Ca3AsP [C2/c] by HSE06 -> calculated minimum direct energy gap 1.80 eV, calculated band gap in the presence of spin-orbit coupling 1.79 eV
Ba7Cu3H17 [P31c] by HSE06 -> calculated minimum direct energy gap 2.54 eV, calculated band gap in the presence of spin-orbit coupling 2.43 eV
InSbO3 [R-3] by r2SCAN+rVV10 -> calculated minimum direct energy gap 3.49 eV, calculated band gap in the presence of spin-orbit coupling 3.45 eV
CaMgAlPN₄ [#82] by HSE06 -> calculated minimum direct energy gap 5.61 eV
NaTl₂PSe₄ [#121] by HSE06 -> calculated minimum direct energy gap 1.51 eV, calculated band gap in the presence of spin-orbit coupling 1.26 eV, calculated SOC-corrected minimum direct gap 1.27 eV
KAgCrO₄ [#11] by HSE06 -> calculated minimum direct energy gap 3.32 eV, calculated band gap in the presence of spin-orbit coupling 3.04 eV
Tl₅MnBr₈ [#5] by r2SCAN+U+rVV10 -> calculated minimum direct energy gap 1.12 eV, calculated band gap in the presence of spin-orbit coupling 1.11 eV
BiAl(BO₃)₂ [#5] by HSE06 -> calculated minimum direct energy gap 6.03 eV
Mg₂Ga₂SeS₄ [#164] by HSE06 -> calculated minimum direct energy gap 1.22 eV
monoclinic Ga2S3 [Cc] by HSE06 -> calculated minimum direct energy gap 2.98 eV [lab value: band gap 2.8 eV]
Zn₂Te₃O₈ [#15] by HSE06 -> calculated minimum direct energy gap 4.74 eV
V₃TeCl₇ [#156] by HSE06 -> calculated minimum direct energy gap 2.24 eV, calculated band gap in the presence of spin-orbit coupling 2.14 eV
Ba2ZnBi2 [Ibam] by GW (G0W0@r2SCAN) -> calculated minimum direct energy gap 0.97 eV, quasiparticle residue at the top of the valence band 0.76, Z(CBM) 0.76
KNaSnF₆ [#149] by HSE06 -> calculated minimum direct energy gap 8.02 eV, calculated band gap in the presence of spin-orbit coupling 7.95 eV, calculated SOC-corrected minimum direct gap 8.02 eV
Ba₃P₂O₆ [#2] by HSE06 -> calculated minimum direct energy gap 3.97 eV
MgGaAlS4 [Imma] by HSE06 -> calculated minimum direct energy gap 1.89 eV, calculated band gap in the presence of spin-orbit coupling 1.89 eV
C₁₂H₉N₃O₂S [#2] by HSE06 -> calculated minimum direct energy gap 3.93 eV, calculated band gap in the presence of spin-orbit coupling 3.85 eV
MgSnAsP [Cc] by HSE06 -> calculated minimum direct energy gap 1.69 eV, calculated band gap in the presence of spin-orbit coupling 1.65 eV, calculated SOC-corrected minimum direct gap 1.65 eV
Li₄CeO₄ [#63] by r2SCAN -> calculated minimum direct energy gap 2.15 eV
Na₂InPuBr₆ [#146] by HSE06 -> calculated minimum direct energy gap 2.74 eV
Rb2GaAs2 [P21/c] by r2SCAN+rVV10 -> calculated minimum direct energy gap 1.42 eV
Sr₇SnP₆ [#72] by HSE06 -> calculated minimum direct energy gap 1.74 eV, calculated band gap in the presence of spin-orbit coupling 1.66 eV, calculated SOC-corrected minimum direct gap 1.73 eV
RbNa₂SbBr₆ [#146] by HSE06 -> calculated minimum direct energy gap 4.00 eV, calculated band gap in the presence of spin-orbit coupling 3.65 eV, calculated SOC-corrected minimum direct gap 3.65 eV
Cs2CdZn2O4 [C2/m] by HSE06 -> calculated minimum direct energy gap 2.87 eV, calculated band gap in the presence of spin-orbit coupling 2.80 eV
NpCl₂F₅ [#2] by HSE06 -> calculated minimum direct energy gap 1.76 eV
Ca2P2Se6 [P21/c] by HSE06 -> calculated minimum direct energy gap 3.21 eV, calculated band gap in the presence of spin-orbit coupling 3.16 eV
Sr₃Sb₂Te₂S₄ [#166] by HSE06 -> calculated minimum direct energy gap 1.27 eV, calculated band gap in the presence of spin-orbit coupling 1.03 eV, calculated SOC-corrected minimum direct gap 1.03 eV
C₁₄H₁₀F₂O₄S₂ [#2] by HSE06 -> calculated minimum direct energy gap 3.28 eV, calculated band gap in the presence of spin-orbit coupling 3.22 eV
MgScON [#123] by HSE06 -> calculated minimum direct energy gap 2.01 eV, calculated band gap in the presence of spin-orbit coupling 1.99 eV
KCaPrBr₆ [#163] by r2SCAN+rVV10 (remark: 4f levels left out) -> calculated minimum direct energy gap 4.71 eV
Rb₂K₂V₂O₇ [#12] by HSE06 -> calculated minimum direct energy gap 5.18 eV, calculated band gap in the presence of spin-orbit coupling 5.08 eV
Cs₃CePu₂S₆ [#12] by HSE06 -> calculated minimum direct energy gap 2.63 eV